When Al<sub>2</sub>Br<sub>6</sub>I<sub>2</sub>Mn (space group C2/m) is calculated with r2SCAN+U+rVV10, the main component V<sub>zz</sub> of the EFG tensor at Mn is 1.58 ×10²¹ V/m², the EFG asymmetry parameter η at the Mn site is 0.67, the magnitude of C<sub>Q</sub>(Mn) is 12.6 MHz, the frequency of the uppermost Mn NQR line is 3.52 MHz, the main component V<sub>zz</sub> of the EFG tensor at Al is -1.25 ×10²¹ V/m² and the EFG asymmetry parameter η at the Al site is 0.46.